Simulation summary

orthorhombic Co₅RuTaTi (Pmm2) / MACE-MPA-0 (machine-learned potential) / unit cell volume (Z = 1): 99.22 Å³
tetragonal CdGeLi₂Se₄ (I-42m) / DFT-PBE / unit cell volume (Z = 2): 403.2 Å³ / volume per atom: 25.20 Å³
monoclinic Bi₃SbTe₆ (Cm) / MACE-MPA-0+D3(BJ) (machine-learned potential) / volume of the unit cell (20 atoms): 667.1 Å³
Si3GeSn2 (P3m1) / AM05 / conventional cell volume (Z = 2): 300.5 Å³ / volume per atom: 25.04 Å³
tetragonal Ge₂Os₂Th (I4/mmm) / DFT-PBEsol / unit-cell volume (Z = 2): 180.2 Å³ / volume per atom: 18.02 Å³
tetragonal AgCuGa₂Se₄ (I-4) / DFT-r2SCAN / conventional cell volume (Z = 2): 372.8 Å³
monoclinic KVO₂(SeO₄)·H₂O (P2₁/c) / DFT-r2SCAN / unit cell volume (Z = 4): 595.2 Å³
Zr3O5 (C2/c) / MACE-MPA-0 (machine-learned potential) / cell volume: 428.8 Å³ / number of atoms in the cell: 32 / volume per atom: 13.40 Å³
RuBr2Cl6 (P-1) / DFT-r2SCAN / cell volume (Z = 1): 270.5 Å³
Ba3ZnO4 (Pnma) / DFT-HSE06 / unit-cell volume: 573.8 Å³ / number of formula units Z: 4 / volume per atom: 17.93 Å³
tetragonal Cr₃Ti₂W (P4/mmm) / DFT-r2SCAN / unit-cell volume: 85.62 Å³ / number of formula units Z: 1 / volume per atom: 14.27 Å³
PbZnSe2 (Pmmn) / r2SCAN+rVV10 / unit cell volume (8 atoms): 215.8 Å³ / volume per atom: 26.98 Å³
Ti6InSn (Pm-3) / DFT-r2SCAN / volume of the unit cell (Z = 1): 143.6 Å³ / volume per atom: 17.94 Å³
trigonal Ga₃InP₂Sb₂ (P3m1) / DFT-r2SCAN / volume of the unit cell: 206.9 Å³ / number of formula units Z: 1
tetragonal As₂IrRuSr (I-4m2) / DFT-r2SCAN / unit cell volume: 201.8 Å³ / number of atoms in the cell: 10 / volume per atom: 20.18 Å³
antifluorite ORb₂ / vdW-DF-cx / unit cell volume: 303.0 Å³ / number of atoms in the cell: 12